Calculated properties

When CuAu-I-type Ga2SbAs is calculated with r²SCAN+rVV10, the mass density is 5.49 g/cm^3, the energy above the lowest-energy combination of other phases is 35 meV per atom and the cohesion energy is 3.27 eV per atom.